Simulation summary

1. Au1 Rb1 Te1 (space group Pmma): r2SCAN+rVV10 and r2SCAN wavenumber of the most intense infrared band 161 cm^-1, intensity of the strongest infrared line 38.4 km/mol, summed IR intensity ΣI_IR 136 km/mol, highest polar longitudinal optical phonon frequency 207 cm^-1
2. cadmium indium selenide (CdIn2Se4) (space group P-42m): r2SCAN+rVV10 and r2SCAN wavenumber of the most intense infrared band 183 cm^-1, intensity of the strongest infrared line 534 km/mol, summed IR intensity ΣI_IR 1171 km/mol, highest polar longitudinal optical phonon frequency 237 cm^-1
3. LaAgSeS (space group R-3m): r2SCAN+rVV10 and r2SCAN wavenumber of the most intense infrared band 246 cm^-1, intensity of the strongest infrared line 723 km/mol, summed IR intensity ΣI_IR 1436 km/mol, highest polar longitudinal optical phonon frequency 298 cm^-1
4. As1 Ca2 N1 Sr1 (space group P4/mmm): r2SCAN wavenumber of the most intense infrared band 327 cm^-1, intensity of the strongest infrared line 2593 km/mol, summed IR intensity ΣI_IR 5220 km/mol, highest polar longitudinal optical phonon frequency 443 cm^-1
5. TlMnP3O9 (space group Pnma): r2SCAN+U and HSE06 wavenumber of the most intense infrared band 979 cm^-1, intensity of the strongest infrared line 1513 km/mol, summed IR intensity ΣI_IR 9124 km/mol, highest polar longitudinal optical phonon frequency 1349 cm^-1
6. thallium bismuth ditelluride (TlBiTe2) (space group R-3m): r2SCAN+rVV10 and r2SCAN wavenumber of the most intense infrared band 57 cm^-1, intensity of the strongest infrared line 1560 km/mol, summed IR intensity ΣI_IR 2006 km/mol, highest polar longitudinal optical phonon frequency 130 cm^-1
7. P2 Se6 Te1 (space group R3): r2SCAN+rVV10 and r2SCAN wavenumber of the most intense infrared band 426 cm^-1, intensity of the strongest infrared line 1555 km/mol, summed IR intensity ΣI_IR 3955 km/mol, highest polar longitudinal optical phonon frequency 468 cm^-1
8. Al2CS (space group I-42d): r2SCAN wavenumber of the most intense infrared band 728 cm^-1, intensity of the strongest infrared line 1142 km/mol, summed IR intensity ΣI_IR 3771 km/mol, highest polar longitudinal optical phonon frequency 852 cm^-1
9. caesium ruthenate (Cs2RuO4) (space group Pnma): r2SCAN and HSE06 wavenumber of the most intense infrared band 769 cm^-1, intensity of the strongest infrared line 654 km/mol, summed IR intensity ΣI_IR 2479 km/mol, highest polar longitudinal optical phonon frequency 847 cm^-1
10. Gd1 O5 Ti2 (space group Pbam): r2SCAN+U and HSE06 wavenumber of the most intense infrared band 445 cm^-1, intensity of the strongest infrared line 1890 km/mol, summed IR intensity ΣI_IR 8941 km/mol, highest polar longitudinal optical phonon frequency 845 cm^-1
11. Ga1 O6 Ru1 Sb1 (space group P4_2nm): r2SCAN and HSE06 wavenumber of the most intense infrared band 482 cm^-1, intensity of the strongest infrared line 2697 km/mol, summed IR intensity ΣI_IR 8926 km/mol, highest polar longitudinal optical phonon frequency 783 cm^-1
12. C6H14AgClN2O4 (space group P2_1/m): r2SCAN+rVV10 and r2SCAN wavenumber of the most intense infrared band 1049 cm^-1, intensity of the strongest infrared line 567 km/mol, summed IR intensity ΣI_IR 4606 km/mol, highest polar longitudinal optical phonon frequency 3480 cm^-1
13. Nb1 O4 Si1 (space group I4_1/amd): r2SCAN and HSE06 wavenumber of the most intense infrared band 887 cm^-1, intensity of the strongest infrared line 1991 km/mol, summed IR intensity ΣI_IR 5659 km/mol, highest polar longitudinal optical phonon frequency 1140 cm^-1
14. Au1 Mg1 O6 Se2 (space group C2/m): r2SCAN and HSE06 wavenumber of the most intense infrared band 596 cm^-1, intensity of the strongest infrared line 2363 km/mol, summed IR intensity ΣI_IR 5911 km/mol, highest polar longitudinal optical phonon frequency 959 cm^-1
15. Cl6 Cs2 Ta1 (space group Fm-3m): r2SCAN+rVV10 and HSE06 wavenumber of the most intense infrared band 291 cm^-1, intensity of the strongest infrared line 687 km/mol, summed IR intensity ΣI_IR 1033 km/mol, highest polar longitudinal optical phonon frequency 317 cm^-1
16. O4 Pb1 Zr1 (space group I4_1/a): r2SCAN wavenumber of the most intense infrared band 394 cm^-1, intensity of the strongest infrared line 1701 km/mol, summed IR intensity ΣI_IR 6310 km/mol, highest polar longitudinal optical phonon frequency 657 cm^-1
17. TiNbO4 (space group I41md): PBEsol+U wavenumber of the most intense infrared band 312 cm^-1, intensity of the strongest infrared line 2894 km/mol, summed IR intensity ΣI_IR 10724 km/mol, highest polar longitudinal optical phonon frequency 793 cm^-1
18. K3ScV2O8 (space group P-3m1): r2SCAN wavenumber of the most intense infrared band 754 cm^-1, intensity of the strongest infrared line 6129 km/mol, summed IR intensity ΣI_IR 12959 km/mol, highest polar longitudinal optical phonon frequency 1011 cm^-1
19. palladium monoselenide (PdSe) (space group P4_2/mbc): r2SCAN wavenumber of the most intense infrared band 264 cm^-1, intensity of the strongest infrared line 17.0 km/mol, summed IR intensity ΣI_IR 84.0 km/mol, highest polar longitudinal optical phonon frequency 266 cm^-1
20. SrNiF4 (space group P21/c): r2SCAN+U and HSE06 wavenumber of the most intense infrared band 409 cm^-1, intensity of the strongest infrared line 129 km/mol, summed IR intensity ΣI_IR 1274 km/mol, highest polar longitudinal optical phonon frequency 523 cm^-1
21. niobium oxydibromide (NbOBr2) (space group C2): r2SCAN+rVV10 and r2SCAN wavenumber of the most intense infrared band 508 cm^-1, intensity of the strongest infrared line 4149 km/mol, summed IR intensity ΣI_IR 4733 km/mol, highest polar longitudinal optical phonon frequency 837 cm^-1